## Mg3HgS4 [P-43m], (310) surface
r²SCAN results
remark: perhaps lowered by a distortion
specific surface energy: 0.70 J m-2

## SeO2(100) [P4_2/mbc]/Si2N2O(010) [Cmc2_1] junction
r²SCAN+rVV10 with HSE06 band edges results
hole barrier from SeO2 into Si2N2O: -0.72 eV
electron barrier from Si2N2O into SeO2: -2.35 eV

## bismuth magnesium titanate [P1]
r²SCAN results
clamped-ion dielectric permittivity ε(∞): 4.96
ionic permittivity: 31.2
optical index n: 2.23
birefringence Δn: 0.162
optical reflectivity at photon energies below E_g: 0.145
clamped-ion polarisability: 18.6 Å³ per formula unit

## CaC2O4 [Pmna], holes
r²SCAN + SOC results
remark: The holes are so heavy that they may hop rather than move in bands, which the calculation assumes
Seebeck coefficient (1e+18 cm⁻³ doping, 300 K): 744 μV K⁻¹
Seebeck coefficient (1e+19 cm⁻³ doping, 300 K): 545 μV K⁻¹
Seebeck coefficient (1e+20 cm⁻³ doping, 300 K): 347 μV K⁻¹
Seebeck coefficient (1e+21 cm⁻³ doping, 300 K): 149 μV K⁻¹

## ordered ZnSiAs0.5P1.5 [C2]
r²SCAN + SOC results
undoped electrical conductivity over relaxation time at 900 K: 0.00096 ×10¹⁸ per Ω m s

## Bi2Se3 monolayer/Sb(0001) interface
r²SCAN+rVV10 results
W_ad (unrelaxed): 0.263 J m-2
sheet-to-surface distance: 3.25 Å
contact work function: 4.23 eV
vacuum level with the sheet relative to that without it: 0.445 eV

## BiAl3O6 [Cmc2_1]
r²SCAN+rVV10 results
formation energy from the elements: -2.85 eV atom⁻¹

## hexagonal yttrium phosphate [P6_222], at 600 K
r²SCAN results
phonon frequency below which 50% of the heat is carried for a grain size of 100 nm: 71 1/cm
phonon frequency below which 90% of the heat is carried for a grain size of 100 nm: 483 1/cm

## MnFeGe [P-3m1]
r²SCAN results
B_0: 96 GPa

## wurtz-kesterite Ag2ZnSiS4
r²SCAN results
B_0: 67 GPa

## MgZn2Ga [P4/mmm]
r²SCAN results
spectral extent of optical hyperbolicity: 0.00 eV
average imaginary part of the interband relative permittivity (800–2500 nm): 28

## 1T-VS2 [P-3m1]
r²SCAN+rVV10 results
theoretical density: 3.62 g/cm3

## CrPSe3S [C2/m], at 600 K
r²SCAN+rVV10 results
phonon thermal conductivity: 2.5 W/m·K
isotope-pure lattice thermal conductivity (LTC): 2.5 W/m·K
κ_lat (grain size 100 nm): 1.7 W/m·K
lattice contribution to the thermal diffusivity: 1.4 mm²/s
isochoric volumetric heat capacity: 1.79 MJ/(m³ K)
heat-capacity-weighted anharmonic phonon linewidth as a percentage of frequency: 1.9

## Mg30CoTiO32 [P4/mmm]
r²SCAN+U results
cell volume per atom: 9.4 Å3/atom

## SrCu2Ag3 [P6/mmm]
r²SCAN results
V_zz(Sr): 5.07 ×10²¹ V/m²
η of the EFG at Sr: 0.00
Sr quadrupolar coupling constant C_Q (absolute value): 37.4 MHz
maximum strontium nuclear quadrupole resonance (NQR) frequency: 6.23 MHz
V_zz(Cu): -3.58 ×10²¹ V/m²
η of the EFG at Cu: 0.00

## PtGe2/AlN(000-1) interface
r²SCAN with HSE06 band edges results
remark: this method failed its lab check
Schottky barrier to the conduction band: 3.29 eV
Schottky barrier to the valence band: 2.32 eV